{"formula": "SiC", "sg": "P3m1, trigonal", "xc": "Vashishta (force field)", "unit cell volume [Å³]": 102.9, "number of atoms in the cell": 10}
{"formula": "Cu2AgVTe4", "sg": "P-42m, tetragonal", "xc": "AM05", "unit cell volume (8 atoms) [Å³]": 219.9}
{"formula": "Cs3RbAu2P2", "sg": "Pm, monoclinic", "xc": "hybrid DFT (HSE06)", "unit cell volume [Å³]": 279.1, "number of formula units Z": 1, "volume per atom [Å³]": 34.88}
{"formula": "In2Al5GaTe2Se2S4", "sg": "Cm, monoclinic", "xc": "rVV10", "unit cell volume [Å³]": 848.6, "number of formula units Z": 2}
{"formula": "alpha-Al2O3", "sg": "R-3c, rhombohedral", "xc": "MS2", "unit cell volume (hexagonal axes, Z = 6) [Å³]": 254.4}
{"formula": "PtSSe", "sg": "P21/m, monoclinic", "xc": "rev-vdW-DF2", "unit cell volume (6 atoms) [Å³]": 116.8}
{"formula": "TiTaNbAl9", "sg": "Fmm2, orthorhombic", "xc": "revTPSS", "unit cell volume (Z = 4) [Å³]": 750.3}
{"formula": "Ba2ZrGeO6", "sg": "Fm-3m, cubic", "xc": "DFT (PBEsol)", "unit cell volume (Z = 4) [Å³]": 522.8}
{"formula": "LiCaVO4", "sg": "Cc, monoclinic", "xc": "r2SCAN+rVV10", "unit cell volume [Å³]": 341.0, "number of atoms in the cell": 28}
{"formula": "MgGa4Al", "sg": "P6/mmm, hexagonal", "xc": "DFT (r2SCAN)", "unit cell volume (Z = 1) [Å³]": 105.4}
{"formula": "PbIr4S8", "sg": "C2, monoclinic", "xc": "DFT (r2SCAN)", "unit cell volume [Å³]": 472.2, "number of formula units Z": 2, "volume per atom [Å³]": 18.16}
{"formula": "AuSn4Sb2", "sg": "C2/m", "xc": "MACE-MPA-0 (machine-learned potential)", "unit cell volume [Å³]": 420.4, "number of formula units Z": 2}
{"formula": "LuAlO3", "sg": "R-3c, rhombohedral", "xc": "DFT (PBEsol)", "unit cell volume (hexagonal axes, Z = 6) [Å³]": 296.3}
{"formula": "HfMn2", "sg": "P63/mmc, hexagonal", "xc": "PET-MAD-S 1.6 (machine-learned potential)", "unit cell volume (Z = 4) [Å³]": 165.1, "volume per atom [Å³]": 13.76}
{"formula": "Janus SnSSe", "xc": "PET-OMat-S+D3(BJ) (machine-learned potential)", "unit cell volume (3 atoms) [Å³]": 72.67, "volume per atom [Å³]": 24.22}
{"formula": "Rb2PdAuF6", "sg": "Fm-3m, cubic", "xc": "DFT (r2SCAN)", "unit cell volume [Å³]": 665.1, "number of atoms in the cell": 40}